Simulation summary

HSE06 run on U₃Pd₂PtIn₃ (P6̄) (remark: another spin order may be lower) finished: net moment per formula unit = 7.00 μB